When Fe₃YSr₂O₈ (space group No. 123) is calculated with r²SCAN+U, the total magnetic moment per formula unit is 0.00 μB.
When MnBa₂O₄ (space group No. 139) is calculated with DFT (PBEsol), the total magnetic moment per formula unit is 0.00 μB.
When Mn₂Ba₂PO₃F₇ (space group No. 14) is calculated with r²SCAN+U, the total magnetic moment per formula unit is 0.00 μB.
We ran DFT (r2SCAN) on ZnLi₄N₂ (space group No. 166) and found that its total magnetic moment per formula unit is 0.00 μB.
We ran DFT (r2SCAN) on NiCo₃Rh₈Mo₄ (space group No. 8) (remark: another spin order may be lower) and found that its total magnetic moment per formula unit is 4.66 μB.
When Zr₂Se (space group No. 58) is calculated with r²SCAN+rVV10, the total magnetic moment per formula unit is 0.00 μB.
We ran r²SCAN+U on CrO(SO4) (space group C2/c) (remark: the magnetic order is undecided) and found that its total magnetic moment per formula unit is 0.00 μB.
We ran DFT (r2SCAN) on V₄PdS₈ (space group No. 119) and found that its total magnetic moment per formula unit is 6.05 μB.
We ran DFT (r2SCAN) on Ta₂CdO₆ (space group No. 41) and found that its total magnetic moment per formula unit is 0.00 μB.
When CuCo6Pd (space group Amm2) is calculated with BEEF-vdW (remark: another spin order may be lower), the total magnetic moment per formula unit is 10.58 μB.
When Zn₅Co₂Ti₄ (space group No. 10) is calculated with DFT (r2SCAN), the total magnetic moment per formula unit is 0.00 μB.
We ran DFT (r2SCAN) on GaBe₂GeSiN₅ (space group No. 20) and found that its total magnetic moment per formula unit is 0.00 μB.